First-principles data

When Hf2AgIn (P4/mmm) is calculated with DFT-LDA, the cell volume V is 76.29 Å³ and the number of atoms in the cell is 4.
When Mo2Al3 (C2/m, monoclinic) is calculated with GGA-PBEsol, the cell volume V (Z = 2) is 149.2 Å³.
We ran r²SCAN on Li2PHSe4 (Pmn2_1, orthorhombic) and found that its conventional cell volume (16 atoms) is 379.5 Å³.
We ran r²SCAN on SrAuIn3 (I4mm, tetragonal) and found that its cell volume (10 atoms) is 264.5 Å³.
We ran GGA-PBEsol on TaHfN2 (P3m1) and found that its unit cell volume (Z = 3) is 163.2 Å³.
We ran GGA-PBE on VTaO4 (Cmmm, orthorhombic) and found that its unit cell volume is 135.4 Å³ and its number of formula units Z is 2.
When Li23CuNb8O32 (Cm, monoclinic) is calculated with HSE, the cell volume (128 atoms) is 1190 Å³.
When AgAsO3 (C2/m, monoclinic) is calculated with r²SCAN, the unit-cell volume (20 atoms) is 253.6 Å³ and the volume per atom is 12.68 Å³.
We ran GGA-PBEsol on Ca4Au4AsP3 (Imm2, orthorhombic) and found that its cell volume (24 atoms) is 495.3 Å³ and its volume per atom is 20.64 Å³.
When Nb3S4 (P-3m1, trigonal) is calculated with rVV10, the conventional cell volume is 123.5 Å³ and the number of formula units Z is 1.
We ran rev-vdW-DF2 on LiSbS2 (Cm) and found that its volume of the conventional unit cell (Z = 2) is 167.9 Å³ and its volume per atom is 20.99 Å³.
We ran DFT-LDA on HfSeTe (P3m1, trigonal) and found that its unit-cell volume (3 atoms) is 77.00 Å³ and its volume per atom is 25.67 Å³.
We ran r²SCAN on In4GaSc3N8 (P3m1, trigonal) and found that its cell volume (16 atoms) is 234.7 Å³ and its volume per atom is 14.67 Å³.
When InGa3Sb2As2 (Pm, monoclinic) is calculated with HSE, the cell volume V (8 atoms) is 217.2 Å³.
We ran MACE-MPA-0 (machine-learned potential) on Ta6PtAl2 (P-62m, hexagonal) and found that its unit-cell volume (9 atoms) is 156.8 Å³.
We ran r²SCAN-L on ZrTe (P4/nmm, tetragonal) (remark: doubtful: it relaxed to a cell whose proportions differ from the given one's by over 8%) and found that its unit-cell volume is 105.9 Å³ and its number of formula units Z is 2.
When Y4Al2N (I4/mmm) is calculated with r²SCAN+rVV10, the cell volume is 338.9 Å³, the number of formula units Z is 2 and the volume per atom is 24.21 Å³.
When TiSn3S8 (R-3m, rhombohedral) is calculated with BLYP, the cell volume V (hexagonal axes) is 935.0 Å³, the number of formula units Z is 3 and the volume per atom is 25.97 Å³.
We ran r²SCAN on GaSn8Ge (I-4, tetragonal) and found that its volume of the conventional unit cell is 514.4 Å³ and its number of formula units Z is 2.
When LiNiVF6 (P42nm) is calculated with GGA-PBE, the volume of the conventional unit cell (Z = 2) is 202.5 Å³ and the volume per atom is 11.25 Å³.
We ran r²SCAN on Ca4CuO5 (I4/m, tetragonal) and found that its volume of the unit cell is 259.8 Å³, its number of atoms in the cell is 20 and its volume per atom is 12.99 Å³.
When Ti2Mn3Fe (P6_3/mmc, hexagonal) is calculated with r²SCAN, the cell volume is 158.0 Å³ and the number of formula units Z is 2.
When C17H15NO5 (P-1, triclinic) is calculated with r²SCAN+rVV10, the unit cell volume (Z = 2) is 687.0 Å³.
When AlGa3NAs3 (Cm) is calculated with SevenNet-0 (machine-learned potential), the unit-cell volume (16 atoms) is 322.7 Å³.